DFT results

According to r²SCAN+rVV10 with HSE06 band edges, Al2O3(100) [C2/m] on top of BaTiO3(11-20) [R3m] has a valence band offset (Al2O3 relative to BaTiO3) of 0.57 eV and a conduction band offset (Al2O3 relative to BaTiO3) of 3.54 eV. According to r²SCAN+rVV10 with HSE06 band edges, Pn-3m Ag2O(100) on P-3m1 Sm2O2S(0001) (remark: 4f levels left out) has a valence band offset (Ag2O relative to Sm2O2S) of -0.09 eV and a conduction band offset (Ag2O relative to Sm2O2S) of -2.99 eV. At the r²SCAN+rVV10 with HSE06 band edges level, Si3N4(0001) [P63/m] on top of K2O(111) [Fm-3m] shows a valence band offset (Si3N4 relative to K2O) of 3.15 eV and a conduction band offset (Si3N4 relative to K2O) of 5.73 eV. According to r²SCAN+rVV10 with HSE06 band edges, AgInS2(110) [I-42d] on top of CuBr(110) [F-43m] (remark: not checked against measurements) has a valence band offset (AgInS2 relative to CuBr) of -0.50 eV and a conduction band offset (AgInS2 relative to CuBr) of -1.24 eV.